First-principles data

When K1 S2 Sm1(10-11) (R-3m) (outermost layer a half-occupied layer of K, subsurface S, from the bulk band edges) is calculated with DFT-HSE06 (remark: 4f levels left out), the CBM depth below vacuum is 2.1 eV.
When Ge2 Mg1 Ni1 O6 (C2/c) is calculated with r2SCAN+U, the C11 is 238 GPa, the C12 is 89.1 GPa, the C13 is 85.9 GPa, the C22 is 214 GPa, the C23 is 103 GPa and the C33 is 272 GPa.
When positive charge carriers (holes) in lithium nitride hydride (Li4NH) (I41/a) is calculated with HSE06 with spin–orbit coupling, the absolute Seebeck coefficient S(T = 300 K) at doping level N = 1e+18 cm⁻³ is 750 μV K⁻¹, the absolute Seebeck coefficient S(T = 300 K) at doping level N = 1e+19 cm⁻³ is 552 μV K⁻¹, the absolute Seebeck coefficient S(T = 300 K) at doping level N = 1e+20 cm⁻³ is 354 μV K⁻¹ and the absolute Seebeck coefficient S(T = 300 K) at doping level N = 1e+21 cm⁻³ is 159 μV K⁻¹.
When Na1 O5 V2 (Pmn21) is calculated with r2SCAN+U, the a-axis hole effective mass is 3.2 m_0 and the mh* along c is 12 m_0.
When Ca1 Mg2 O8 Rh3 (R3m) is calculated with DFT-r2SCAN, the electronic density of states at the Fermi level N(EF) is 0.087 per eV per atom.
We ran DFT-PBEsol on an aluminum substitutional on cadmium (AlCd) (site 2 of 3) in Cd1 Te2 Zn1 (C2) (on 1 of 9 sublattice sites) (remark: doubtful) and found that its substitution energy is 0.9 eV.
When Al1 B4 Sc1 W2 (P63/mmc) is calculated with DFT-r2SCAN, the total magnetic moment per atom is 0.0 μ_B/atom.
We ran DFT-r2SCAN on Cd3 Mg1 O4 (Cmmm) and found that its rms atomic displacement of magnesium per Cartesian direction at 298 K is 0.084 Å, its rms atomic displacement of cadmium per Cartesian direction at 298 K is 0.074 Å and its rms atomic displacement of oxygen per Cartesian direction at 298 K is 0.086 Å.
We ran PET-OMAD-S (machine-learned potential) on B1 Mg1 Rh3 (Pm-3m) and found that its bulk modulus K is 192 GPa.
When cubic Laves phase ZrIr2 is calculated with DFT-r2SCAN, the formation energy from the elements is -0.7 eV/atom.
When O7 Pr4 Se3 Si2 (I41/amd) is calculated with r2SCAN shifted to the HSE06 gap (remark: 4f levels left out), the direct optical absorption onset E_onset at 1 μm⁻¹ is 3.38 eV, the computed absorption onset relative to the band gap is 0.13 eV, the direct optical absorption onset E_onset at 10 μm⁻¹ is 3.76 eV, the linear absorption coefficient (direct transitions, 589 nm) is 0.00 per μm and the theoretical maximum power conversion efficiency of a 0.5 μm thick solar cell from direct absorption is 1.8 %.
When As1 Cu1 Si1 Zr1(001) (P4/nmm) is calculated with DFT-r2SCAN, the surface energy σ is 1.5 J m-2.
When In1 Mg2 Mo1 O6 (P1) is calculated with r2SCAN+U, the V/N is 11 Å3/atom.
When Br8 Fe2 Li1 Tl1 (C2/m) is calculated with r2SCAN+U+rVV10 shifted to the HSE06 gap, the principal refractive index at 589 nm (18° from a) is 2.11, the refractive index at 589 nm for light polarized at 3° to b is 2.13 and the principal refractive index at 589 nm (axis inclined 10° to c) is 2.18.
We ran r2SCAN+rVV10 on NiSi2(110) (Fm-3m) on BN(110) (F-43m) and found that its shortest interatomic distance across the interface is 2.00 Å and its interface dipole Δ is 0.29 eV.
When Sc2CoAg (P4/mmm) (at 3 GPa) is calculated with DFT-HSE06, the D(E) averaged from about 0.2 eV below to about 0.2 eV above EF is 0.530 states/eV per atom, the near-EF spin polarization is 9.07 % and the maximum local spin moment is 1.686 Bohr magnetons.